Crystal	Method	Remark	Result
BiGaO3(100)/rhombohedral Al2O3(01-12) interface	r2SCAN+rVV10	-	work of separation 2.09 J/m2; smallest cross-interface atomic separation 1.81 angstrom; dipole-induced potential shift at the interface -1.89 eV
HfSe3(001)/La2GeI2(0001) interface	r2SCAN+rVV10	-	work of separation 0.24 J/m2; smallest cross-interface atomic separation 3.91 angstrom; dipole-induced potential shift at the interface 0.02 eV
RuO2(100)/Cu(111) interface, coincidence cell 2	r2SCAN+rVV10	-	work of separation 2.03 J/m2; smallest cross-interface atomic separation 1.94 angstrom; Φ(RuO2) − Φ(Cu) 0.817 eV
CuTe(001)/Ta4AlC3(0001) interface	r2SCAN+rVV10	-	work of separation 1.61 J/m2; smallest cross-interface atomic separation 2.84 angstrom; Φ(CuTe) − Φ(Ta4AlC3) -0.28 eV
BiTi8O7(010)/AlInP2(100) [zincblende (110)] interface	r2SCAN+rVV10	this method failed a lab check: work of separation	work of separation 0.981 J/m2
Au(111) on top of TiN(110) (rock salt structure)	r2SCAN+rVV10	-	work of separation 2.32 J/m2; metal–substrate work of adhesion W_a (not exceeding 2σ_metal) 2.32 J/m2; contact angle (CA) 26 °; separation between the metal and substrate slabs 2.40 angstrom
Pb(111)/W2C(101) interface	r2SCAN+rVV10	-	work of separation 2.45 J/m2; smallest cross-interface atomic separation 2.77 angstrom; Φ(Pb) − Φ(W2C) -0.578 eV
MoSe2(0001)/ZrSiO4(100) interface	r2SCAN+rVV10	-	work of separation 0.40 J/m2; smallest cross-interface atomic separation 2.97 angstrom; dipole-induced potential shift at the interface -0.23 eV
ZnTe(110)/ferroelectric orthorhombic HfO2(110) interface	r2SCAN+rVV10	-	work of separation 0.646 J/m2; smallest cross-interface atomic separation 1.89 angstrom; dipole-induced potential shift at the interface 1.50 eV
Cu2ZnGeTe4(001)/MgO(100) interface	r2SCAN+rVV10	-	work of separation 0.52 J/m2; smallest cross-interface atomic separation 2.01 angstrom
Pd(100)/MgSiAs2(110) interface	r2SCAN+rVV10	this method failed a lab check: work of separation	work of separation 3.12 J/m2
MgF2(100)/KF(100) interface	r2SCAN+rVV10	-	work of separation 0.386 J/m2; smallest cross-interface atomic separation 1.98 angstrom; dipole-induced potential shift at the interface 2.78 eV
R-3c NdAlO3(11-20) on F-43m TiNiSn(110)	r2SCAN+rVV10	-	work of separation 1.65 J/m2; smallest cross-interface atomic separation 1.90 angstrom; dipole-induced potential shift at the interface -0.43 eV
cubic GeTe(100)/Th3P4(100) interface	r2SCAN+rVV10	-	work of separation 0.94 J/m2; smallest cross-interface atomic separation 2.42 angstrom; dipole-induced potential shift at the interface 0.66 eV
Nb(110) on ThO2(111) (fluorite structure)	r2SCAN+rVV10	this method failed a lab check: a work of adhesion's change between two substrates	work of separation 1.52 J/m2; metal–substrate work of adhesion W_a (not exceeding 2σ_metal) 1.52 J/m2; contact angle (CA) 113 °
tetragonal GeO2(110)/SrBiO3(10-1) interface	r2SCAN+rVV10	-	work of separation 2.01 J/m2; smallest cross-interface atomic separation 1.82 angstrom; dipole-induced potential shift at the interface 2.62 eV
Pt2Si(100)/SnF4(001) interface	r2SCAN+rVV10	this method failed a lab check: work of separation	work of separation 0.32 J/m2
I4/mmm In(001) on P21 AsS2(100)	r2SCAN+rVV10	this method failed a lab check: work of separation	work of separation 0.56 J/m2
Sb2Se3(101)/Cu3TaS4(110) interface	r2SCAN+rVV10	-	work of separation 0.49 J/m2; smallest cross-interface atomic separation 2.31 angstrom; dipole-induced potential shift at the interface -0.10 eV
MoSi2(001)/Nb3Si2(100) interface	r2SCAN+rVV10	-	work of separation 3.62 J/m2; smallest cross-interface atomic separation 2.39 angstrom; Φ(MoSi2) − Φ(Nb3Si2) 1.20 eV
CoAl(110)/Ti5Se4(100) interface	r2SCAN+rVV10	-	work of separation 1.42 J/m2; smallest cross-interface atomic separation 2.23 angstrom; Φ(CoAl) − Φ(Ti5Se4) 1.51 eV
Au(100)/GeS(100) interface, coincidence cell 2	r2SCAN+rVV10	this method failed a lab check: work of separation	work of separation 1.06 J/m2
SnS2(0001)/cubic GaN(111)A interface	r2SCAN+rVV10	-	work of separation 1.22 J/m2; smallest cross-interface atomic separation 1.67 angstrom; dipole-induced potential shift at the interface 0.46 eV
Mg3Sb2(0001)/CaMg2N2(0001) interface	r2SCAN+rVV10	-	work of separation 1.05 J/m2; smallest cross-interface atomic separation 2.13 angstrom; dipole-induced potential shift at the interface 0.953 eV